{"formula": "Ta2Nb3Al", "sg": "Cmmm", "xc": "DFT (r2SCAN)", "energy above the convex hull [meV atom⁻¹]": 73, "cohesive energy of the solid [eV/atom]": 6.57, "density of states at the Fermi level [per eV per atom]": 1.01, "bare linear specific-heat coefficient γb [mJ/(mol K²)]": 14.34, "density [g/cm3]": 10.46, "SOC-corrected formation energy [eV/atom]": -0.108}